First-principles data

CuLa₃O₆ [P2/m, No. 10]
functional: r2SCAN+U
unit-cell volume (Z = 1): 148.7 Å³

AuFeNi₂ [R-3m, No. 166]
functional: DFT (PBEsol)
unit-cell volume (hexagonal axes, 12 atoms): 151.0 Å³

In2Ge [P-4m2]
functional: r2SCAN meta-GGA
unit-cell volume (Z = 25): 1907 Å³

wurtzite PoZn
functional: DFT-LDA
unit-cell volume: 123.1 Å³
number of formula units Z: 2

θ-Al₂Cu
functional: DFT-LDA
unit-cell volume: 168.7 Å³
number of atoms in the cell: 12

Al₈As₈GaInSb₂ [C2, No. 5]
functional: PET-OMAD-S (machine-learned potential)
unit-cell volume (40 atoms): 979.1 Å³

Ga2BAs3 [Cmc21]
functional: r2SCAN meta-GGA
unit-cell volume (Z = 4): 468.0 Å³

B₂Co₂Sc [I4/mmm, No. 139]
functional: r2SCAN meta-GGA
unit-cell volume (10 atoms): 101.0 Å³